First-principles data

| Compound | Symmetry | Theory | Remark | Result |
|---|---|---|---|---|
| trigonal Ga<sub>3</sub>PAsSb | P3m1, no. 156 | r2SCAN meta-GGA | - | unit cell volume 572.7 Å³; number of atoms in the cell 24 |
| tetragonal MgZrN<sub>2</sub> | I4<sub>1</sub>/amd, no. 141 | r2SCAN meta-GGA | - | unit cell volume 183.0 Å³; number of formula units Z 4 |
| triclinic MnZr<sub>7</sub>Mo<sub>8</sub>O<sub>32</sub> | P1, no. 1 | HSE06 hybrid DFT | - | unit cell volume (Z = 1) 514.1 Å³ |
| cubic Fe<sub>3</sub>Ir | Pm-3m, no. 221 | r2SCAN meta-GGA | - | unit cell volume 52.32 Å³; number of atoms in the cell 4; volume per atom 13.08 Å³ |
| B2 CoGa | - | RPBE | - | unit cell volume 24.74 Å³; number of formula units Z 1; volume per atom 12.37 Å³ |
| monoclinic Y<sub>4</sub>Ga<sub>3</sub>AlN<sub>8</sub> | Pm, no. 6 | DFT (PBE) | - | unit cell volume 242.2 Å³; number of formula units Z 1 |
| hexagonal ScCrC<sub>2</sub> | P6<sub>3</sub>/mmc, no. 194 | PET-OMat-S (machine-learned potential) | - | unit cell volume 82.24 Å³; number of atoms in the cell 8 |
| rhombohedral AuGaNI | R3m, no. 160 | DFT-LDA | doubtful: it relaxed to a cell whose proportions differ from the given one's by over 8% | unit cell volume (hexagonal axes) 230.4 Å³; number of atoms in the cell 12; volume per atom 19.20 Å³ |
| orthorhombic MgSeO<sub>4</sub> (magnesium selenate) | Cmcm, no. 63 | r2SCAN meta-GGA | - | unit cell volume (Z = 4) 288.8 Å³ |
| trigonal Hf<sub>3</sub>AuCN | P-3m1, no. 164 | r2SCAN meta-GGA | - | unit cell volume (Z = 2) 177.1 Å³; volume per atom 14.76 Å³ |
| trigonal HfSSe | P3m1, no. 156 | PBE+D3(BJ) | doubtful | unit cell volume 68.87 Å³; number of formula units Z 1 |
| orthorhombic BaHf<sub>4</sub>N<sub>6</sub> | Cmcm, no. 63 | HSE06 hybrid DFT | - | unit cell volume (44 atoms) 594.9 Å³ |
| YScNi | Pnma | r2SCAN meta-GGA | - | unit cell volume 252.6 Å³; number of formula units Z 4 |
| hexagonal IrSi<sub>3</sub> (iridium trisilicide) | P6<sub>3</sub>mc, no. 186 | B3LYP | - | unit cell volume 131.0 Å³; number of formula units Z 2 |
| tetragonal Nb<sub>8</sub>Al | I4/mmm, no. 139 | r²SCAN+SOC | - | unit cell volume (Z = 2) 320.5 Å³ |
| monoclinic TaSnPt<sub>2</sub>Te<sub>8</sub> | P2/m, no. 10 | vdW-DF-C09 | - | unit cell volume (12 atoms) 331.7 Å³ |